Simulation summary

## La8Co2S in No. 12
r2SCAN results
number of electrons in occupied 3p states per S atom: 4.4
normalized first moment of the occupied S 3p projected density of states about EF: -4.55 eV

## Y2ScIn3 in No. 123
r2SCAN results
color coordinate L*: 80
CIELAB red-green coordinate a*: 1
colour coordinate b*: -1
CIELAB chroma C*: 1

## Au(001) deposited on W-terminated WC(0001)
r²SCAN+rVV10 results
ideal work of separation (W_sep): 4.14 J m-2
work of adhesion (capped at twice the metal surface energy): 2.79 J m-2
Young–Dupré contact angle: 0 deg
separation between the metal and substrate slabs: 2.20 Å

## Ag4In in I4/m
r2SCAN results
Re(ε) at 633 nm: -14
imaginary permittivity ε″ at 633 nm: 6.9

## Sc7Co2Se2 in Imm2
optPBE-vdW results
D(E) averaged from about 0.4 eV below to about 0.4 eV above EF: 0.894 states/eV per atom

## Mg2MnSnO6 in No. 146, T = 300 K
r²SCAN+U results
lattice thermal conductivity (κl) along [100]: 14 W m⁻¹ K⁻¹
lattice thermal conductivity κl in the b direction: 14 W m⁻¹ K⁻¹
κ_lat (c axis): 15 W m⁻¹ K⁻¹

## NiO2 in P63mc, -0.75% biaxial strain in the (0001) plane
HSE06+D3 results
computed smallest direct gap: 2.914 eV
total energy per atom referenced to zero strain: 1.722 meV atom⁻¹
direction-averaged in-plane stress σip (positive for tension): -3.663 GPa

## Y2Co2Al in No. 15
r2SCAN results
electronic density of states at the Fermi level N(EF): 0.71 per eV per atom

## film of MgB2 on GaN(000-1)
r2SCAN results
interfacial energy: 0.93 J m-2

## ZnBe4Te5 in No. 160
r2SCAN results
E_f: -0.47 eV atom⁻¹

## Al5As3S3 in No. 25
r²SCAN+rVV10, without spin-orbit coupling, averaged at 300 K, over all directions results
avg. mh*: 0.422 m₀

## SrGaGe in No. 194
r2SCAN results
phonon energy at 50% accumulation of the 77 K electrical resistivity: 8.8 meV

## V2O3(SeO4)2 in No. 15, Ti replacing vanadium (Ti_V)
r²SCAN with HSE06 band edges results
remark: further charges may be stable
charge-state transition level (3+/2+) referenced to the VBM: 0.08 eV
charge-state transition level (3+/2+) under the CBM: 3.66 eV
charge-state transition level (2+/+) referenced to the VBM: 1.85 eV
charge-state transition level (2+/+) under the CBM: 1.88 eV
charge-state transition level (+/-) referenced to the VBM: 1.98 eV
charge-state transition level (+/-) under the CBM: 1.76 eV

## Ag4Ni3Sb2O10 in No. 12
r²SCAN+U results
single-axis rms displacement u_rms (Ag, 0 K): 0.043 Å
single-axis rms displacement u_rms (Ni, 0 K): 0.039 Å
single-axis rms displacement u_rms (Sb, 0 K): 0.030 Å
single-axis rms displacement u_rms (O, 0 K): 0.052 Å

## CdBe2O3 in No. 60
r2SCAN results
mean atomic volume: 9.1 Å³ per atom

## PbPdIO6 in No. 5
r2SCAN results
electron effective mass: 2.20 m₀

## Nowotny–Juza LiMgAs
WC results
computed band gap Eg: 1.26 eV

## Ni5Ge in No. 65
r2SCAN results
elastic modulus c11: 296 GPa
elastic modulus c12: 174 GPa
elastic modulus c13: 166 GPa
elastic modulus c22: 275 GPa
elastic modulus c23: 178 GPa
elastic modulus c33: 285 GPa

## SrCa2Ga4 in No. 71, biaxial ε∥ = +1.2%, (001) plane
r2SCAN results
frequency of the lowest Γ-point optical mode (negative values denote imaginary frequencies): 69.11 cm^-1

## SrAu2P4 in No. 70
r²SCAN + spin-orbit coupling results
remark: The undoped crystal's own electrons and holes change the coefficient by 10 μV/K or more up to 10¹⁸ per cm³ at 300 K, up to 10¹⁹ at 600 K and up to 10²⁰ at 900 K, and the second set's often at heavier doping and lower temperature too. Those values hang on the gap, and on giving electrons and holes the same relaxation time. r2SCAN usually makes a gap too narrow. HSE06 gives these bands a gap of 0.45 eV
conductivity-to-relaxation-time ratio (undoped, a direction, 300 K): 0.13 ×10¹⁸ per Ω m s
conductivity-to-relaxation-time ratio (undoped, a direction, 600 K): 2.5 ×10¹⁸ per Ω m s
conductivity-to-relaxation-time ratio (undoped, a direction, 900 K): 8.5 ×10¹⁸ per Ω m s
intrinsic b-axis conductivity normalised by the relaxation time τ at 300 K: 0.076 ×10¹⁸ per Ω m s
intrinsic b-axis conductivity normalised by the relaxation time τ at 600 K: 1.6 ×10¹⁸ per Ω m s
intrinsic b-axis conductivity normalised by the relaxation time τ at 900 K: 5.7 ×10¹⁸ per Ω m s

## SrCaAs2 in P-6m2
BEEF-vdW results
largest normal-mode wavenumber at the simulation cell's Brillouin-zone center: 211.8 cm^-1

## ordered Ba0.5Sr0.5Sc4Os3Sb in No. 99
r2SCAN results
mean atomic volume: 21.7 Å³ per atom

## Sc4Hf3O12 in No. 1
r2SCAN results
shear modulus G: 84 GPa
tensile modulus: 221 GPa

## Mn2Fe5SiB2 in No. 127
r2SCAN results
magnetization: 0.39 T
spin polarization at the Fermi level: 30 %